Ga$_3$Hf$_4$Pd (#25) by r2SCAN meta-GGA -> density of states at the Fermi level with spin-orbit coupling 0.58 per eV per atom
K$_2$NpScTe$_4$ (#10) by r2SCAN+rVV10 -> E$_{coh}$ per atom 4.07 eV/atom, ρ$_{calc}$ 5.25 g/cm3
O$_2$S (#43) by TASK -> calculated direct band gap 3.700 eV
MgNiRhTi (#216) by r2SCAN meta-GGA -> volume dependence of the magnetic moment, ∂ln m/∂ln V 9.36, bulk modulus under hydrostatic loading 153 GPa
HfTaN (C2/m) by r2SCAN meta-GGA -> Hf 5d PDOS at E$_F$ (states/eV/Hf atom) 0.17, Ta 5d PDOS at E$_F$ (states/eV/Ta atom) 0.33, N 2p PDOS at E$_F$ (states/eV/N atom) 0.047
Mn17Fe12 (I-43m) by r2SCAN meta-GGA -> mean Mn Bader volume 12.8 Å³, mean Fe Bader volume 13.5 Å³
AgSe$_3$Ta (#63) by r2SCAN meta-GGA -> ε$_1$ at 633 nm 16, imaginary part of the dielectric constant at a wavelength of 633 nm 6.7
Mg$_3$O$_8$V$_2$ (#64) by r2SCAN meta-GGA -> conduction-band Fröhlich electron–phonon coupling constant 6.08, Fröhlich polaron coupling constant for holes 4.50, hole polaron binding energy 390 meV, m$_{pol}$ (holes) 13 mₑ, average longitudinal optical (LO) phonon energy 81 meV